Calculated properties

Within LAK, In2BiSb (P-4m2, no. 115) (remark: doubtful: it includes the strain energy of another functional's geometry) is found to have an energy of mixing from InSb and InBi in the F-43m structure of 6.995 meV/atom.